When monoclinic ScZrSe₆ (space group Pm) is calculated with optB86b-vdW, the net magnetization is 0.00 μ_B/atom.
We ran DFT (r2SCAN) on cubic CoRuGaAl (space group F4̄3m) and found that its net magnetization is 0.00 μ_B/atom.
When orthorhombic YAlB₄ (space group Cmmm) is calculated with DFT (r2SCAN), the maximum ρλ over the transport axes is 42.7 ×10⁻¹⁶ Ω m².
We ran DFT (r2SCAN) on tetragonal V₂CrCoIr₂Al₂ (space group P4̄m2) and found that its EFG tensor eigenvalue Vzz for V is -1.18 ×10²¹ V/m², its asymmetry parameter of the electric field gradient at V is 0.54, its magnitude of the V quadrupole coupling constant is 1.49 MHz, its highest V NQR frequency is 0.309 MHz, its EFG tensor eigenvalue Vzz for Cr is -0.56 ×10²¹ V/m² and its asymmetry parameter of the electric field gradient at Cr is 0.00.
We ran DFT (r2SCAN) on LaAu2Ga2 (space group P4/nmm) and found that its modulus of elasticity in shear is 34.0 GPa, its Young modulus is 91.8 GPa, its Poisson's ratio (μ) is 0.35, its D_calc is 10.7 g/cm^3, its B is 101 GPa and its universal elastic anisotropy index is 0.61.
We ran r2SCAN shifted to the HSE06 gap on monoclinic Cs₂SrNb₂O₇ (space group C2/m) and found that its energy at which direct absorption first reaches 1 per micrometre is 4.27 eV, its computed absorption onset relative to the band gap is 1.16 eV, its energy at which direct absorption first reaches 10 per micrometre is 4.60 eV, its α_dir(589 nm) is 0.00 per μm and its ideal solar cell efficiency for a 0.5 μm thick absorber with direct absorption only is 0.0 %.
We ran DFT (r2SCAN) on orthorhombic RbCu₂VS₄ (space group Ama2) (remark: signs depend on the cell's orientation) and found that its lattice contribution to the linear electro-optic coefficient r33 is 0.42 pm/V, its lattice contribution to the linear electro-optic coefficient r42 is -0.03 pm/V, its lattice contribution to the linear electro-optic coefficient r23 is -0.45 pm/V, its lattice contribution to the linear electro-optic coefficient r51 is -0.18 pm/V and its lattice contribution to the linear electro-optic coefficient r13 is 0.79 pm/V.
We ran DFT (r2SCAN) on monoclinic SrMg₂Zn₂ (space group C2/m) and found that its N(EF) is 0.61 per eV per atom.
When a cubic ThN(100) contact to monoclinic Al₂O₃(100) is calculated with r2SCAN+rVV10 with HSE06 band edges (remark: this method failed a lab check: a barrier's change between two metals on one substrate), the n-type SBH is 0.96 eV and the p-type SBH is 5.68 eV.
We ran r2SCAN+U on tetragonal TiGeVO₆ (space group P4₂nm) and found that its bulk modulus B0 is 232 GPa.
When the point defect P(O) (site 4 of 8) in monoclinic SrCa₃Hf₄O₁₂ (space group Pm) (1 out of 24) is calculated with DFT-PBEsol, the cell spin magnetic moment is 1 μ_B and the maximum atom-resolved spin moment is 0.446 μ_B.
When the 193Ir Mössbauer spectrum of Ca2IrCu3Ge4 (space group P-4m2) is calculated with DFT (r2SCAN), the δ(Ir) relative to metallic Ir is 0.15 mm/s.
When Fe8Al4C (space group Pmm2) is calculated with DFT (r2SCAN), the E_form is -0.08 eV per atom.
When monoclinic GaAl₂N₃ (space group Cc) is calculated with DFT (r2SCAN), the energy above the hull (EAH) is 18 meV per atom, the energy of cohesion is 5.35 eV per atom and the D_calc is 4.27 g/cm^3.
When CrAl2ScN (space group P4/mmm) is calculated with PET-OMat-S (machine-learned potential), the elastic tensor component C44 is 61.14 GPa, the maximum phonon frequency at Γ (simulation cell) is 502.0 cm^-1, the Poisson's ratio from the Hill-averaged bulk and shear moduli is 0.351, the longitudinal wave velocity of the polycrystalline aggregate is 6.215 km s⁻¹, the vt (polycrystal) is 2.974 km s⁻¹ and the θD from elastic constants is 412.4 K.
We ran DFT (r2SCAN) on LiCu3TiS4 (space group P-43m) and found that its splitting of the top two valence bands is 0.00 eV.
When Nb2CoAl4 (space group Cm) (spins alternating (001) planes) is calculated with HSEsol, the computed VBM–CBM gap is 0.00 eV.
When BiZrSbO6 (space group P-31c) is calculated with DFT (r2SCAN), the energy above the hull (EAH) is 89 meV per atom, the energy of cohesion is 5.23 eV per atom, the D_calc is 6.86 g/cm^3 and the SOC-corrected formation energy is -2.103 eV per atom.
When trigonal RhPtCu (space group P3m1) is calculated with DFT (r2SCAN), the ε″ (interband, 3 eV) is 13 and the ε″ (interband, 5 eV) is 4.8.
When orthorhombic CsAgSe (space group Cmcm) is calculated with DFT-PBEsol (remark: doubtful), the me* is 0.38 mₑ.
We ran revPBE on spinel zinc iron oxide (remark: the highest of several) and found that its ωLO(Γ) is 484 cm^-1.
We ran DFT (r2SCAN) on the (101) surface of SrAu2Al (space group Pnma) (ending in Sr over Au) and found that its isotropic surface stress f (tensile positive) is 0.4 N/m.
We ran DFT (r2SCAN) on orthorhombic strontium tetrahydroborate (Sr(BH₄)₂) (space group Pbcn) and found that its upper limit of the phonon spectrum is 2456 cm^-1, its phonon band center is 1061 cm^-1, its Debye temperature ΘD based on the mean phonon frequency ⟨ω⟩ is 2036 K, its largest frequency gap in the phonon band structure is 1056 cm^-1, its ZPVE is 197.4 meV per atom and its specific isochoric heat capacity cv at T = 298 K is 0.993 J/(g K).
We ran AM05 on Sc2VPO8 (space group I-4m2) and found that its harmonic mean of the directional hole effective masses is 4.275 mₑ.